{"formula": "UCo", "sg": "I213", "case": "no spin", "xc": "r²SCAN", "density [g/cm³]": 16.09, "cohesive energy [eV/atom]": 5.22, "states at Fermi level [per eV per atom]": 0.834, "lab value": "UCo (body-centered cubic, I213): density 15.37 g/cm³"}
{"formula": "Ca4O2Si", "sg": "Amm2", "xc": "r²SCAN", "density [g/cm³]": 2.73, "cohesive energy [eV/atom]": 4.65}
{"formula": "LaGe3", "sg": "Cmcm", "xc": "r²SCAN", "density [g/cm³]": 6.37, "energy above competing phases [meV/atom]": 79, "cohesive energy [eV/atom]": 4.39, "states at Fermi level [per eV per atom]": 0.33}
{"formula": "Fe2O9Sb2Sc2", "sg": "Pbam", "xc": "r2SCAN+U+rVV10", "density [g/cm³]": 4.59}
{"formula": "non-crystalline Hf–Lu–Si–O–N (22.5 at.% Hf, 16.4 at.% Lu, 2 at.% Si, 29.5 at.% O and 29.5 at.% N)", "xc": "r2SCAN+rVV10", "remark": "a learned potential made the glass", "density [g/cm³]": 9.51}
{"formula": "non-crystalline 71SnO2–18.3Ga2O3–10.7WO3 (mol%)", "xc": "r2SCAN+rVV10", "remark": "a learned potential made the glass", "density [g/cm³]": 6.367, "Young's modulus [GPa]": 122.932, "mean coordination of the cations": 5.488, "mean bond length [Å]": 2.004, "formation energy [eV/atom]": -1.857}
{"formula": "NaO3Os", "sg": "R-3", "xc": "r²SCAN", "density [g/cm³]": 6.93, "energy above competing phases [meV/atom]": 34, "cohesive energy [eV/atom]": 4.95}
{"formula": "O8Rb3Ta", "sg": "I-42m", "xc": "GGA-PBEsol", "density [g/cm³]": 4.73, "energy above competing phases [meV/atom]": 92}
{"formula": "non-crystalline 56HfO2–25.3ZrO2–9.9Nb2O5–8.8SiO2 (mol%)", "xc": "r2SCAN+rVV10", "remark": "a learned potential made the glass", "density [g/cm³]": 7.002, "Young's modulus [GPa]": 123.072, "mean coordination of the cations": 6.214, "mean bond length [Å]": 2.070, "formation energy [eV/atom]": -3.460}
{"formula": "Cd3Cs2S4", "sg": "P4_2/mcm", "xc": "r2SCAN+rVV10", "density [g/cm³]": 4.68, "cohesive energy [eV/atom]": 3.01}
{"formula": "Sr2Rh2Ir", "sg": "Immm", "xc": "r²SCAN", "density [g/cm³]": 8.50}
{"formula": "Ag2SiP2", "sg": "I-42d", "xc": "r²SCAN", "density [g/cm³]": 5.54, "energy above competing phases [meV/atom]": -14, "cohesive energy [eV/atom]": 3.55}
{"formula": "CrVO3", "sg": "R32", "xc": "r2SCAN+U", "density [g/cm³]": 5.04, "energy above competing phases [meV/atom]": 13}
{"formula": "AuMnZrS4", "sg": "Imma", "xc": "r²SCAN", "density [g/cm³]": 5.428, "mean distance to the nearest neighbour [Å]": 2.439, "lattice constant a [Å]": 7.461, "lattice constant b [Å]": 7.577}
{"formula": "LaScSi", "sg": "I4/mmm", "xc": "r²SCAN", "density [g/cm³]": 4.57, "energy above competing phases [meV/atom]": -28, "cohesive energy [eV/atom]": 4.91, "states at Fermi level [per eV per atom]": 0.55}
{"formula": "Ru4Sc3Zn", "sg": "R-3m", "xc": "GGA-PBEsol", "density [g/cm³]": 8.265, "mean distance to the nearest neighbour [Å]": 2.639, "lattice constant a [Å]": 4.412, "mean distance from the Ru site to its first shell of neighbours [Å]": 2.823}